Simulation summary

## YLa5O9 in P31m
SevenNet-0 (machine-learned potential) results
unit-cell volume: 242.7 Å³
number of atoms in the cell: 15

## SnSc2Te5 in Cm
r2SCAN+rVV10 results
unit-cell volume: 4425 Å³
number of atoms in the cell: 144
volume per atom: 30.73 Å³

## KBO2 in R-3c
r2SCAN results
unit-cell volume (hexagonal axes): 1020 Å³
number of formula units Z: 18

## AlIn4As3Sb2 in Cm
PBEsol results
unit-cell volume: 588.0 Å³
number of atoms in the cell: 20

## AuPd5La8 in I-4
r2SCAN results
unit-cell volume: 785.4 Å³
number of atoms in the cell: 28

## Sn3GePb3 in Cm
PET-OMAD-S (machine-learned potential) results
unit-cell volume: 995.1 Å³
number of formula units Z: 4
volume per atom: 35.54 Å³

## CoGe2 in Fm-3m
PBEsol results
unit-cell volume: 174.7 Å³
number of formula units Z: 4

## stannite Cu2CdSnSe4 in I-42m
r2SCAN+D4 results
unit-cell volume (16 atoms): 388.0 Å³

## L12 Al3Li
CHGNet 0.3.0 (machine-learned potential) results
unit-cell volume: 65.27 Å³
number of atoms in the cell: 4

## Ho3Pd2Ga9 in Immm
r2SCAN results
unit-cell volume (Z = 2): 497.3 Å³
volume per atom: 17.76 Å³

## Ga3ScO6 in R3
MACE-MPA-0 (machine-learned potential) results
unit-cell volume (hexagonal axes, 30 atoms): 324.4 Å³

## HfZrSe2Te2 in P2/m
LDA results
unit-cell volume (6 atoms): 152.8 Å³

## MgYScAl in F-43m
SevenNet-0 (machine-learned potential) results
unit-cell volume: 367.4 Å³
number of atoms in the cell: 16
volume per atom: 22.96 Å³

## C8H6Cu2I2N2 in P21/c
r2SCAN+rVV10 results
unit-cell volume: 1028 Å³
number of formula units Z: 4
volume per atom: 12.85 Å³

## Pt5Fe4B in P1
r2SCAN results
unit-cell volume: 135.0 Å³
number of atoms in the cell: 10

## Sc2LaNO2 in P-3m1
mBEEF results
unit-cell volume (6 atoms): 78.17 Å³

## PtInSi in F-43m
SG4 results
unit-cell volume (12 atoms): 226.4 Å³

## AlSBr in R3m
HSE06+D3 results
unit-cell volume (hexagonal axes): 228.3 Å³
number of atoms in the cell: 9

## TiAs2O6H2 in P-3
SCAN+rVV10 results
unit-cell volume (11 atoms): 128.6 Å³

## SiBiTe3 in P-31m
rev-vdW-DF2 results
unit-cell volume: 336.1 Å³
number of formula units Z: 2

## Pt2WV in C2/m
PBEsol results
unit-cell volume (8 atoms): 115.7 Å³

## InMgYLa in F-43m
r2SCAN results
unit-cell volume: 461.4 Å³
number of formula units Z: 4

## Cd2MgTe3 in Cc
r2SCAN+rVV10 results
unit-cell volume: 820.3 Å³
number of formula units Z: 4

## CoKO2 in P4/nmm
r2SCAN+rVV10 results
unit-cell volume (8 atoms): 111.6 Å³

## Bi3Y3La3Te2Se in Cm
vdW-DF-cx results
unit-cell volume: 744.9 Å³
number of formula units Z: 2

## In3Pd2 in P-3m1
MS2 results
unit-cell volume (5 atoms): 98.13 Å³

## AgCaSb in P-6m2
PET-MAD-S 1.6 (machine-learned potential) results
unit-cell volume (Z = 3): 234.7 Å³
volume per atom: 26.08 Å³

## GaZnIrFe2RuTi2 in I212121
PBEsol results
unit-cell volume (Z = 4): 415.5 Å³

## ZrHfO4 in I41/a
PBEsol results
unit-cell volume: 263.8 Å³
number of atoms in the cell: 24
volume per atom: 10.99 Å³

## BaNa4As2 in R-3m
HSE06 results
unit-cell volume (hexagonal axes): 567.2 Å³
number of atoms in the cell: 21

## PdRhAs in P4/nmm
r2SCAN+D3(BJ)-ATM results
unit-cell volume: 92.29 Å³
number of atoms in the cell: 6

## Ru2Nb2CN in Pm
HISS results
unit-cell volume (6 atoms): 73.31 Å³
volume per atom: 12.22 Å³